ordered GaAs0.875P0.125 (No. 216), H in an interstitial position, in the growth that favours it most | r²SCAN with HSE06 band edges | formation energy for EF in the middle of the band gap: 1.98 eV
marrite (AgPbAsS3), substitutional N impurity at the S site, site 4e at 0.38 0.72 0.64, in the growth that favours it most | r²SCAN with HSE06 band edges | formation energy for EF in the middle of the band gap: 2.72 eV
β-silicon triboride, substitutional Ga impurity at the Si site, site 8h at 0 0.15 0.0, in the growth that favours it most | r²SCAN with HSE06 band edges (remark: further charges may be stable) | formation energy for EF in the middle of the band gap: 0.82 eV
WSeS (tungsten sulfoselenide) (No. 164), substitutional F impurity at the Se site, in the growth that favours it most | r²SCAN+rVV10 with HSE06 band edges | formation energy for EF in the middle of the band gap: 1.78 eV